Crystal  Symmetry  Method  Result
intermetallic HfNiAu  I4mm  r²SCAN  shear modulus 64 GPa; Young's modulus 171 GPa
intermetallic TaNiGa  F-43m  r²SCAN  shear modulus 102 GPa; Young's modulus 257 GPa; Poisson ratio 0.27; density 11.1 g/cm³; hydrostatic bulk modulus 183 GPa; universal anisotropy index 0.03
intermetallic Ta3W  P2/m  r²SCAN  shear modulus 71.6 GPa; Young's modulus 194 GPa; Poisson ratio 0.36; density 17.3 g/cm³; hydrostatic bulk modulus 227 GPa; universal anisotropy index 0.03
Ti2N3H2  R-3m  r2SCAN+D4  shear modulus 77 GPa; Young's modulus 183 GPa